Computed values

compound	space group	case	theory	remark	result
rhombohedral ZnAl10O16	R3m	-	DFT (r2SCAN)	-	mean vibrational wavenumber of the Zn sublattice 211 cm-1; mean vibrational wavenumber of the Al sublattice 444 cm-1; mean vibrational wavenumber of the O sublattice 532 cm-1
NaPb2IO6	Fm-3m	-	DFT (r2SCAN)	-	electron occupation of the 2p subshell per oxygen atom 5.0; DOS-weighted average of E − E_VBM over occupied O 2p states -2.10 eV
triclinic C6H6CoNO3P	P-1	-	r2SCAN+rVV10	-	mh* (DOS) 12 m_0; effective DOS Nv (T = 300 K) 1e+21 per cm³; energy separation to the next valence band of the same spin 0.16 eV
AgCu8	I4/mmm	+0.8% biaxial strain in the (001) plane	PET-OMAD-S (machine-learned potential)	-	lowest ω_opt(Γ) (< 0 if imaginary) 62.20 cm-1
hexagonal Ti2RuGa3	P6_3/mmc	-	DFT (r2SCAN)	-	orbital-resolved DOS at EF for Ti 3d (eV⁻¹ per Ti atom) 1.00; orbital-resolved DOS at EF for Ru 4d (eV⁻¹ per Ru atom) 0.51; orbital-resolved DOS at EF for Ga 4s (eV⁻¹ per Ga atom) 0.006; orbital-resolved DOS at EF for Ga 4p (eV⁻¹ per Ga atom) 0.081
monoclinic MnPd6Pt2	C2/m	-	DFT (r2SCAN)	-	closest Mn–Pd contact distance 2.72 Å; closest Pd–Pt contact distance 2.73 Å; distance between nearest palladium atoms 2.75 Å
monoclinic ZrTi2O6	Cm	-	r2SCAN shifted to the HSE06 gap	-	photon energy hν at the 1 per micron onset of direct absorption 4.96 eV; calculated onset–gap separation (E_onset − E_gap) 0.28 eV; photon energy hν at the 10 per micron onset of direct absorption 5.15 eV; linear absorption coefficient (direct transitions, 589 nm) 0.00 per μm; ideal solar cell efficiency for a 0.5 μm thick absorber with direct absorption only 0.0 %
rhombohedral PdNi2Ge4	R-3m	under biaxial strain of +3% in the (0001) plane	GAM	-	volume 17 Å³/atom
cubic Th3Sb4	I-43d	sulfur substituting for antimony (S_{Sb}), site fraction 1/16	hybrid DFT (HSE06)	doubtful: it includes the strain energy of another functional's geometry	energy of substitution -0.8 eV
orthorhombic SiNF	Pmn2_1	-	r2SCAN+rVV10	-	average Bader volume of Si 3.0 Å3; average Bader volume of N 16.4 Å3; average Bader volume of F 14.3 Å3
tetragonal WCrO6	P4/nmm	-	DFT (r2SCAN)	-	average DOS within approximately ±0.4 eV of the Fermi level 0.112 states/eV per atom
PtP2S6	C2	-	r2SCAN+rVV10	-	mean vibrational wavenumber of the Pt sublattice 135 cm-1; mean vibrational wavenumber of the P sublattice 413 cm-1; mean vibrational wavenumber of the S sublattice 264 cm-1